Simulation summary

Ag2AuSn2 in P-1 was studied in DFT-r2SCAN, where its ρ × λ (worst axis) equals 17.6 ×10⁻¹⁶ Ω m².